Calculated properties

At the DFT-PBEsol level, NbRh2Pd (P4/mmm, no. 123) shows an electron-phonon resistivity at 300 K of 17.3 micro-ohm cm. According to EAM (force field), FePd5 (P4/mmm, no. 123) (remark: without LO-TO splitting) has a highest phonon wavenumber at q = 0 (without LO–TO splitting) of 237 cm-1.